Formula, Symmetry, Case, Theory, Remark, Electron effective mass [m_e], measured
Tl₄Y₃NpS₈, #166, -, r2SCAN+rVV10, -, 0.98, -
CdNpO4, Cmmm, -, DFT-r2SCAN, -, 3.40, -
Sr₂Ag₂IrO₆, #12, -, DFT-r2SCAN, -, 7.80, -
RuSbAs, #31, -, DFT-r2SCAN, -, 0.74, -
Mg₂HgCdSe₄, #157, -, DFT-PBEsol, -, 0.08, -
CsKH₂Cl₄, #97, -, DFT (LDA), -, 0.43, -
TiP3O9, Cc, -, r2SCAN+U, -, 14.00, -
Na4BaP2, R-3m, -, r2SCAN+rVV10, -, 0.20, -
Na₂LiZnCl₅, #36, -, DFT-r2SCAN, -, 0.47, -
C₁₀H₁₄Cl₆N₄Sn, #2, -, r2SCAN+rVV10, -, 1.70, -
Cs₃Sr₂USe₆, #12, -, r2SCAN+rVV10, -, 8.10, -
C₁₀H₁₂N₄O₅Se, #1, -, TASK, doubtful, 7.24, -
C6HCl2N3O6, C2, at 1.5 GPa, rVV10, doubtful, 4.87, -
NaHg₂GaS₄, #121, -, DFT-PBEsol, -, 0.12, -
36H-SiC, P3m1, "+4.5% uniaxial strain along [0001], other dimensions held", GFN1-xTB (tight binding), -, 0.77, unstrained SiC (phase not stated): electron mass 0.6 m_e (mean value)
Cd₂HgZnS₄, #6, (001)-plane biaxial strain: -3%, DFT-PBEsol, -, 0.10, -
Rb₂ZnI₃Cl, #71, -, DFT-r2SCAN, -, 0.46, -
MgZnC, #123, "SL with (m, n) = (2, 2)", DFT-r2SCAN, -, 0.31, -
BaB₄O₆F₂, #9, -, DFT-r2SCAN, -, 0.72, -
La₃SbO₃, #12, -, DFT-r2SCAN, -, 1.20, -
Rb₃LiCr₂Br₉, #164, -, r2SCAN+U+rVV10, -, 0.57, -
Li2Sn(BO3)2, P-3, -, r2SCAN+rVV10, -, 0.68, -
KNiAu₃(CN)₆, #149, -, DFT-r2SCAN, -, 0.38, -
C₂H₆Mg, #14, constrained to the C₂H₆Zn lattice, rVV10, -, 0.58, -